DFT results

Boltzmann equation in r2SCAN+rVV10 predicts that AgBi2Se3Cl [C2/m] (temperature: 300) has an average phonon linewidth-to-frequency ratio at room temperature from the Boltzmann transport equation with r2SCAN of 8.74 %. Boltzmann equation in r2SCAN gives Mg$_2$Ta$_2$V$_2$O$_9$ [P$\bar{3}$c1] (temperature: 300) an average phonon linewidth-to-frequency ratio at room temperature from the Boltzmann transport equation with r2SCAN of 1.78 % and a wave-like tunneling fraction of the lattice thermal conductivity at room temperature from the Boltzmann transport equation with r2SCAN of 5.95 %. Boltzmann equation in r2SCAN gives B5As4P [I-4m2] (temperature: 300) an average phonon linewidth-to-frequency ratio at room temperature from the Boltzmann transport equation with r2SCAN of 0.07 % and a wave-like tunneling fraction of the lattice thermal conductivity at room temperature from the Boltzmann transport equation with r2SCAN of 0.03 %.